Calculated properties

Ga2InN3 [Cc] / DFT (r2SCAN) / one-dimensional r.m.s. amplitude of vibration of indium atoms at 0 K 0.033 angstrom / one-dimensional r.m.s. amplitude of vibration of gallium atoms at 0 K 0.036 angstrom / one-dimensional r.m.s. amplitude of vibration of nitrogen atoms at 0 K 0.050 angstrom
HfO2 [Pca21], Mg on Hf's site next to Ti on Hf's site / DFT (r2SCAN) (remark: the host may rearrange around Mg_Hf–Ti_Hf(0)) / (0/2−) charge transition level above the VBM 0.63 eV